We ran HSE06 on In on Si's site next to N on Si's site in diamond cubic Si [Fd-3m] and found that its E_b for E_F at the VBM (energy cost of separating the pair) is 1.62 eV, its E_b for E_F at midgap (energy cost of separating the pair) is 1.65 eV, its E_b for E_F at the CBM (energy cost of separating the pair) is 0.86 eV and its E_b for neutral pair from neutral constituents (energy cost of separating the pair) is 2.09 eV.